cubic Gd$_3$InO$_6$ (Ia$\bar{3}$), neutral vacant O site, O-rich / r²SCAN / formation energy E$_f$ 5.17 eV
monoclinic AsNS$_2$F$_6$ (C2/m), pressurized to 1.5 GPa / rVV10 (remark: without LO-TO splitting) / highest phonon wavenumber at q = 0 (without LO–TO splitting) 1476 1/cm
orthorhombic MgVO$_3$ (Cmcm), evaluated at temperature T = 300 K / r2SCAN+U / frequency ω at which the normalized cumulative κ$_L$ of 100 nm grains reaches 50% 105 1/cm / frequency ω at which the normalized cumulative κ$_L$ of 100 nm grains reaches 90% 476 1/cm
orthorhombic Sc$_6$Ag$_5$Bi (Immm), neutral vacant Sc site (next to 7 Ag, 1 Bi and 6 Sc), pure-element reservoirs, 24-atom supercell / GGA-PBEsol (remark: doubtful: it relaxed to a cell whose proportions differ from the given one's by over 8%) / formation energy E$_f$ 1.50 eV
tetragonal CuGa$_3$As$_2$Se$_2$ (P$\bar{4}$m2) / GW (G₀W₀@HSE06) / Z factor at the valence band edge 0.76 / QP weight at the CBM 0.80
rhombohedral GaAl$_6$Sb$_4$As$_3$ (R3m) / LDA / cell volume per atom 25.6 Å^3/atom
tetragonal LaNiAlN (P4/nmm) / r²SCAN / avg. Bader vol. (La) 20.1 Å³ / avg. Bader vol. (Ni) 20.8 Å³ / avg. Bader vol. (Al) 7.1 Å³ / avg. Bader vol. (N) 16.5 Å³
Y2TiMoO8 (I-4) / r²SCAN / magnitude of e²qQ/h at the Mo site 5.46 MHz / position of the highest-frequency peak in the molybdenum NQR spectrum 1.64 MHz